Computed values

Within r2SCAN+U, Fe₆OF₁₁ (Cm, #8) is found to have an O-site Vzz of -3.51 ×10²¹ V/m², an asymmetry parameter of the electric field gradient at O of 0.59, a magnitude of e²qQ/h at the O site of 2.17 MHz and a highest NQR transition frequency for O of 0.616 MHz.
Within r2SCAN+rVV10, KTl₂RuCl₆ (Pmmn, #59) is found to have a K-site Vzz of 0.71 ×10²¹ V/m², an asymmetry parameter of the electric field gradient at K of 0.87, a magnitude of e²qQ/h at the K site of 1.04 MHz, a highest NQR transition frequency for K of 0.580 MHz, a Tl-site Vzz of -3.43 ×10²¹ V/m² and an asymmetry parameter of the electric field gradient at Tl of 0.48.
Ti2MnIr2AuGa2 (Pmm2) was studied in DFT (r2SCAN), where its Mn-site Vzz equals 0.93 ×10²¹ V/m², its magnitude of e²qQ/h at the Mn site equals 7.43 MHz and its highest NQR transition frequency for Mn equals 2.22 MHz.
Within DFT (r2SCAN), ScRuZn₄ (F4̄3m, #216) is found to have a Sc-site Vzz of 0.00 ×10²¹ V/m², a Ru-site Vzz of 0.00 ×10²¹ V/m², a Zn-site Vzz of 1.79 ×10²¹ V/m², an asymmetry parameter of the electric field gradient at Zn of 0.00, a magnitude of e²qQ/h at the Zn site of 5.29 MHz and a highest NQR transition frequency for Zn of 1.59 MHz.
Within DFT (r2SCAN), PdRhO₄ (P2₁/c, #14) is found to have a Rh-site Vzz of -8.19 ×10²¹ V/m² and an asymmetry parameter of the electric field gradient at Rh of 0.38.
CeEuNi2Sn4 (Amm2) was studied in DFT (r2SCAN), where its Eu-site Vzz equals 5.23 ×10²¹ V/m², its asymmetry parameter of the electric field gradient at Eu equals 0.29, its magnitude of e²qQ/h at the Eu site equals 114 MHz and its highest NQR transition frequency for Eu equals 33.7 MHz.
Within DFT (r2SCAN), PtInSi (P4/nmm, #129) is found to have an In-site Vzz of -1.12 ×10²¹ V/m², an asymmetry parameter of the electric field gradient at In of 0.00, a magnitude of e²qQ/h at the In site of 20.9 MHz, a highest NQR transition frequency for In of 3.48 MHz, a Si-site Vzz of 0.22 ×10²¹ V/m² and an asymmetry parameter of the electric field gradient at Si of 0.00.
RbPaNb2O8 (P-3m1) was studied in DFT (r2SCAN), where its Nb-site Vzz equals -1.00 ×10²¹ V/m², its asymmetry parameter of the electric field gradient at Nb equals 0.00, its magnitude of e²qQ/h at the Nb site equals 7.76 MHz and its highest NQR transition frequency for Nb equals 1.29 MHz.
TlCd₂InCl₈ (C2/m, #12) was studied in r2SCAN+rVV10, where its Tl-site Vzz equals -12.0 ×10²¹ V/m², its asymmetry parameter of the electric field gradient at Tl equals 0.24, its Cd-site Vzz equals -5.30 ×10²¹ V/m², its asymmetry parameter of the electric field gradient at Cd equals 0.00, its In-site Vzz equals -3.34 ×10²¹ V/m² and its asymmetry parameter of the electric field gradient at In equals 0.11.
ScZnGa₄ (Immm, #71) was studied in DFT (r2SCAN), where its Sc-site Vzz equals -0.81 ×10²¹ V/m², its asymmetry parameter of the electric field gradient at Sc equals 0.41, its magnitude of e²qQ/h at the Sc site equals 4.32 MHz, its highest NQR transition frequency for Sc equals 0.909 MHz, its Zn-site Vzz equals 3.39 ×10²¹ V/m² and its asymmetry parameter of the electric field gradient at Zn equals 0.98.
Within r2SCAN+rVV10, TlAlSnTe3 (Cmcm) is found to have a Tl-site Vzz of 3.61 ×10²¹ V/m², an asymmetry parameter of the electric field gradient at Tl of 0.66, an Al-site Vzz of -1.78 ×10²¹ V/m², an asymmetry parameter of the electric field gradient at Al of 0.50, a magnitude of e²qQ/h at the Al site of 6.30 MHz and a highest NQR transition frequency for Al of 1.81 MHz.
SrAgP3O9 (P-1) was studied in DFT (r2SCAN), where its Ag-site Vzz equals 6.10 ×10²¹ V/m², its asymmetry parameter of the electric field gradient at Ag equals 0.47, its Sr-site Vzz equals 4.63 ×10²¹ V/m², its asymmetry parameter of the electric field gradient at Sr equals 0.49, its magnitude of e²qQ/h at the Sr site equals 34.1 MHz and its highest NQR transition frequency for Sr equals 5.58 MHz.
Within r2SCAN+U+rVV10, Cs₂LiNiCl₆ (P3̄m1, #164) is found to have a Cs-site Vzz of 4.45 ×10²¹ V/m², an asymmetry parameter of the electric field gradient at Cs of 0.00, a magnitude of e²qQ/h at the Cs site of 0.369 MHz, a highest NQR transition frequency for Cs of 0.079 MHz, a Li-site Vzz of 0.03 ×10²¹ V/m² and a Ni-site Vzz of -0.04 ×10²¹ V/m².
Within DFT (r2SCAN), CaMg₃O₄ (Pmmm, #47) is found to have a Ca-site Vzz of 3.01 ×10²¹ V/m², an asymmetry parameter of the electric field gradient at Ca of 0.71, a magnitude of e²qQ/h at the Ca site of 2.97 MHz and a highest NQR transition frequency for Ca of 0.603 MHz.
La2NCl (R-3m) was studied in DFT (r2SCAN), where its La-site Vzz equals 1.02 ×10²¹ V/m², its asymmetry parameter of the electric field gradient at La equals 0.00, its magnitude of e²qQ/h at the La site equals 5.08 MHz, its highest NQR transition frequency for La equals 1.09 MHz, its N-site Vzz equals 0.26 ×10²¹ V/m² and its asymmetry parameter of the electric field gradient at N equals 0.00.
EuNbF₆ (R3̄m, #166) was studied in DFT (r2SCAN), where its Eu-site Vzz equals 0.161 ×10²¹ V/m², its asymmetry parameter of the electric field gradient at Eu equals 0.00, its magnitude of e²qQ/h at the Eu site equals 3.52 MHz, its highest NQR transition frequency for Eu equals 1.06 MHz, its Nb-site Vzz equals -11.9 ×10²¹ V/m² and its asymmetry parameter of the electric field gradient at Nb equals 0.00.